First-principles data

crystal  space group  case  functional  remark  result
hexagonal Ti2S  P6_3/mmc  -  HSE06  -  ΔEf -1.10 eV per atom
CeOs4P12  Im-3  -  r²SCAN  -  maximum sphere-projected spin moment 0.56 μB
tetragonal Sc2Mg2Ti  I4/mmm  -  r2SCAN with spin–orbit coupling  -  orbital magnetic moment of titanium with spins along c -0.010 μB
orthorhombic Pb2SiS4  Ama2  -  LDA  -  directionally averaged hole effective mass (harmonic mean) 0.873 m0
SrMnNiGe2  I-4m2  -  PET-OMat-S (machine-learned potential)  -  ΔEf -0.41 eV per atom
Ag6ThF12  R-3  -  r²SCAN  -  number of electrons in occupied 2p states per F atom 5.6; occupied F 2p band center relative to the Fermi level -4.19 eV
delafossite AgRhO2  -  Rh self-interstitial  r2SCAN with HSE06 band edges  -  number of unpaired electrons in the +3 charge state 2; number of unpaired electrons in the +1 charge state 2; number of unpaired electrons in the 0 charge state 1; number of unpaired electrons in the -1 charge state 0.00
hexagonal CuTiSn  P6_3mc  -  TM  -  density of electronic states g(E) within roughly 0.2 eV on either side of the Fermi level 0.542 states/eV per atom
tetragonal Ca2CuIn8  P4/mmm  -  r²SCAN  -  cell volume per atom 24.3 A^3/atom
Sr2Ir2Ga2B  C2/m  -  r²SCAN  -  electronic density of states N(EF) with SO coupling 0.44 per eV per atom
rhombohedral TlCrF6  R-3  under biaxial strain of +1.5% in the (0001) plane, other dimensions fixed  r2SCAN+rVV10  -  largest local spin magnetic moment μ_spin 2.531 μB; orbital moment m_orb of the most strongly magnetic element -0.029 μB; E_strained − E_unstrained 1.393 meV atom⁻¹; half-trace of the in-plane stress tensor (compression negative) 1.044 GPa
alpha-quartz SiO2  P3_221  defect pair of a C dopant on an O site and a Hf dopant on a Si site  HSE06  C_O–Hf_Si(-1) has rearranged away from the named sites; C_O–Hf_Si(-2) has rearranged away from the named sites  E(-1/-2) - E_VBM 4.94 eV; E_CBM - E(-1/-2) 2.85 eV